DFT results

Calculations on CuGa2:Ni,Sb (1 Ni_Cu per 7 Cu sites, 3 Sb_Ga per 14 Ga sites) with r2SCAN meta-GGA (remark: it fails the test of stability) yield a volume change on forming from the elements of -7.80 %, a heat of formation of -0.0181 eV/atom and an energy above competing phases of 0.16 eV/atom.
With r2SCAN meta-GGA, we obtain for Ni13In9:Zn,Pb (5 Zn_Ni per 13 Ni sites, 3 Pb_In per 9 In sites) (remark: it fails the test of stability) a volume change on forming from the elements of -8.48 %, a heat of formation of -0.0373 eV/atom and an energy above competing phases of 0.17 eV/atom.
Calculations on AgAl:Cu,Zn (1 Cu_Ag per 10 Ag sites, 3 Zn_Al per 10 Al sites) with r2SCAN meta-GGA yield a volume change on forming from the elements of -0.225 %, a heat of formation of 0.0000781 eV/atom and an energy above competing phases of 0.048 eV/atom.
Calculations on solid Pt2Sn3 with r2SCAN meta-GGA yield a volume change on forming from the elements of -4.70 %, a heat of formation of -283.50 kJ/mol, an energy above competing phases of -3.10 kJ/mol, a Young's modulus of 96.500 GPa, a bulk modulus of 118.8 GPa and a shear modulus of 35.3 GPa.
With r2SCAN meta-GGA, we obtain for AgIn with Au on 2 of 10 Ag sites and Bi on 3 of 10 In sites (remark: it fails the test of stability) a volume change on forming from the elements of -1.61 %, a heat of formation of 0.00789 eV/atom and an energy above competing phases of 0.12 eV/atom.
With r2SCAN meta-GGA, we obtain for Ni5Ga3 a volume change on forming from the elements of -16.5 %, a heat of formation of -276.8 kJ/mol, an energy above competing phases of -3.12 kJ/mol, a Young's modulus of 198 GPa, a bulk modulus of 187 GPa and a shear modulus of 75 GPa.
With r2SCAN meta-GGA, we obtain for CuAl2 with Au on 3 of 8 Cu sites and Bi on 6 of 16 Al sites (remark: it fails the test of stability) a volume change on forming from the elements of -1.98 %, a heat of formation of 0.00249 eV/atom and an energy above competing phases of 0.27 eV/atom.
With r2SCAN meta-GGA, we obtain for Ag9In4:Ni,Pb (4 Ni_Ag per 36 Ag sites, 3 Pb_In per 16 In sites) a volume change on forming from the elements of -6.33 %, a heat of formation of -0.0194 eV/atom and an energy above competing phases of 0.048 eV/atom.
Calculations on Au8Al3:Cu,Pb (10 Cu_Au per 32 Au sites, 4 Pb_Al per 12 Al sites) with r2SCAN meta-GGA (remark: it fails the test of stability) yield a volume change on forming from the elements of 1.50 %, a heat of formation of -0.1635 eV/atom and an energy above competing phases of 0.0349 eV/atom.
Calculations on solid NiBi2 with r2SCAN meta-GGA yield a volume change on forming from the elements of -14.09 %, a heat of formation of 6.12 kJ/mol, an energy above competing phases of 6.12 kJ/mol, a Young's modulus of 49.900 GPa, a bulk modulus of 43.3 GPa and a shear modulus of 19.1 GPa.
With r2SCAN meta-GGA, we obtain for AgAl:Zn,Ga (1 Zn_Ag per 10 Ag sites, 3 Ga_Al per 10 Al sites) a volume change on forming from the elements of -2.57 %, a heat of formation of -0.00218 eV/atom and an energy above competing phases of 0.019 eV/atom.
Calculations on PdGa5 with r2SCAN meta-GGA yield a volume change on forming from the elements of -7.45 %, a heat of formation of -128.4 kJ/mol, an energy above competing phases of 7.2 kJ/mol, a Young's modulus of 114 GPa, a bulk modulus of 86 GPa and a shear modulus of 44 GPa.
With r2SCAN meta-GGA, we obtain for Ni3Al with Sn on 2 of 5 Al sites a volume change on forming from the elements of -10.8 %, a heat of formation of -0.305 eV/atom and an energy above competing phases of 0.017 eV/atom.
Calculations on Au9In4 with Cu on 4 of 36 Au sites and Al on 3 of 16 In sites with r2SCAN meta-GGA (remark: it fails the test of stability) yield a volume change on forming from the elements of -4.74 %, a heat of formation of -0.179 eV/atom and an energy above competing phases of 0.022 eV/atom.
Calculations on Ag9In4 with Sb on 6 of 16 In sites with r2SCAN meta-GGA (remark: it fails the test of stability) yield a volume change on forming from the elements of -5.34 %, a heat of formation of 0.0117 eV/atom and an energy above competing phases of 0.083 eV/atom.
With r2SCAN meta-GGA, we obtain for AuPb2 with Ga on 8 of 16 Pb sites (remark: it fails the test of stability) a volume change on forming from the elements of -2.46 %, a heat of formation of -0.0558 eV/atom and an energy above competing phases of 0.0976 eV/atom.